| Formula | Symmetry | Functional | Result |
|---|---|---|---|
| half-Heusler ZrNiGe | F-43m | r2SCAN meta-GGA | unit cell volume (Z = 4) 200.9 Å³ |
| CaCrTeO6 | P312 | r²SCAN+rVV10 | unit cell volume (9 atoms) 111.3 Å³; volume per atom 12.37 Å³ |
| bismuth zirconium tin sulfide (Bi2ZrSnS6) | P2_1/m | r²SCAN+rVV10 | unit cell volume (Z = 2) 506.6 Å³ |
| CsCu4Se3 | P4/mmm | r2SCAN meta-GGA | unit cell volume 168.9 Å³; number of formula units Z 1 |